Simulation summary

compound, symmetry, functional, result
Pd3ThSe4, Pm-3n, r2SCAN meta-GGA, shear modulus 21 GPa; Young's modulus E 59 GPa
ullmannite-type PdSbS, P213, r2SCAN meta-GGA, shear modulus 36.5 GPa; Young's modulus E 97.0 GPa; Poisson's ratio ν 0.33; theoretical density 7.10 g/cc; bulk modulus 94.6 GPa; universal anisotropic index 0.17
Ni₃RhSe₈, "R-3, no. 148", r2SCAN meta-GGA, shear modulus 54 GPa; Young's modulus E 131 GPa
Zn₂InGaAl₂Sn₂N₈, "Pc, no. 7", r2SCAN+rVV10, shear modulus 83 GPa; Young's modulus E 215 GPa
AgMgZnF₆, "C2/c, no. 15", r2SCAN meta-GGA, shear modulus 27.2 GPa; Young's modulus E 72.7 GPa; Poisson's ratio ν 0.34; theoretical density 4.61 g/cc; bulk modulus 70.3 GPa; universal anisotropic index 0.66
Ni₅Ge₃, "Cmmm, no. 65", r2SCAN meta-GGA, shear modulus 53.2 GPa; Young's modulus E 145 GPa; Poisson's ratio ν 0.37; theoretical density 9.04 g/cc; bulk modulus 180 GPa; universal anisotropic index 0.31
Co₂CuGe₂, "Pmma, no. 51", r2SCAN meta-GGA, shear modulus 91.5 GPa; Young's modulus E 234 GPa; Poisson's ratio ν 0.28; theoretical density 8.62 g/cc; bulk modulus 175 GPa; universal anisotropic index 0.10
ScMo₅, "Cmmm, no. 65", r2SCAN meta-GGA, shear modulus 95.2 GPa; Young's modulus E 248 GPa; Poisson's ratio ν 0.30; theoretical density 8.96 g/cc; bulk modulus 211 GPa; universal anisotropic index 0.36
CuIn₂, "Fm-3m, no. 225", r2SCAN meta-GGA, shear modulus 33.6 GPa; Young's modulus E 87.0 GPa; Poisson's ratio ν 0.29; theoretical density 7.81 g/cc; bulk modulus 70.4 GPa; universal anisotropic index 0.02
C₄H₁₀Cu₂I₂N₂, "C2/c, no. 15", r2SCAN+rVV10, shear modulus 10.1 GPa; Young's modulus E 25.2 GPa; Poisson's ratio ν 0.25; theoretical density 3.39 g/cc; bulk modulus 13.9 GPa; universal anisotropic index 1.1
RbPd₂F₅, "Imma, no. 74", r2SCAN meta-GGA, shear modulus 13.6 GPa; Young's modulus E 36.5 GPa; Poisson's ratio ν 0.34; theoretical density 5.03 g/cc; bulk modulus 37.3 GPa; universal anisotropic index 2.3
V6CoNi, Pm-3, r2SCAN meta-GGA, shear modulus 110 GPa; Young's modulus E 283 GPa; Poisson's ratio ν 0.29; theoretical density 7.11 g/cc; bulk modulus 222 GPa; universal anisotropic index 0.27